Computed values

[HSE06] α-quartz silicon(IV) oxide (space group P3221), S(O)–F(i) (remark: S_O–F_i(+3) can rearrange into a lower defect; S_O–F_i(+3) may not be converged; the host may rearrange around S_O–F_i(+3)): E(3+/+) - E_VBM = 0.12 eV, E_CBM - E(3+/+) = 7.66 eV
[r²SCAN] TiWAlC (space group P-3m1), in the TiCrAlC lattice: electronic DOS in a window of about ±0.2 eV centered on the Fermi energy = 0.289 states/eV per atom
[r2SCAN+rVV10] RbAuSe2S (space group C2/c): formation enthalpy = -0.49 eV/atom
[r²SCAN] CrH2 (chromium(II) hydride) (space group I4/mmm), (100) face, top layer CrH2, then CrH2: γ_surf = 1.19 J m-2